Calculated properties

DFT (PBEsol) run on monoclinic Pb5S2Se3SnTe in Cm, monoclinic (remark: doubtful: the gap is so narrow that the bands may be inverted) finished: hole mass (harmonic mean over directions) = 0.165 m_e
TASK run on orthorhombic CsF7Lu2 in Cmmm, orthorhombic (remark: doubtful) finished: hole mass (harmonic mean over directions) = 4.210 m_e
r2SCAN meta-GGA run on rhombohedral As4Ga4HgS in R3m, rhombohedral finished: hole mass (harmonic mean over directions) = 0.112 m_e
GLLB-SC run on trigonal ordered SnCd3S3.5Se0.5 in P3m1, trigonal (remark: doubtful) finished: hole mass (harmonic mean over directions) = 0.494 m_e
DFT-LDA run on rhombohedral HNbSSe in R3m, rhombohedral, -1.5% uniaxial strain parallel to [11-20] finished: hole mass (harmonic mean over directions) = 0.793 m_e
EV93 run on tetragonal niobium(V) fluoride (NbF5) in P4/n, tetragonal, at p = 3 GPa (remark: doubtful) finished: hole mass (harmonic mean over directions) = 7.778 m_e
r2SCAN meta-GGA run on Ga4BSb5 in I-4 finished: hole mass (harmonic mean over directions) = 0.093 m_e
r2SCAN meta-GGA run on monoclinic ordered MgGeSb1.5As0.5 in C2, monoclinic finished: hole mass (harmonic mean over directions) = 0.132 m_e, energy of mixing from MgGeAs2 and MgGeSb2 in the I-42d structure = 9.811 meV/atom
r2SCAN meta-GGA run on Sc3Ga2N5 in I-4m2, -3.6% biaxial strain in the (001) plane finished: hole mass (harmonic mean over directions) = 0.898 m_e, energy relative to the unstrained cell = 22.41 meV/atom, mean in-plane stress, positive in tension = -7.796 GPa
SCAN run on monoclinic cesium tetrafluoroantimonate (CsSbF4) in C2, monoclinic (remark: doubtful) finished: hole mass (harmonic mean over directions) = 4.857 m_e
TASK run on trigonal CaO6PbS in P312, trigonal (remark: doubtful) finished: hole mass (harmonic mean over directions) = 5.122 m_e
LDA+U run on tetragonal AlCuI4 in I-4, tetragonal (remark: doubtful) finished: hole mass (harmonic mean over directions) = 1.033 m_e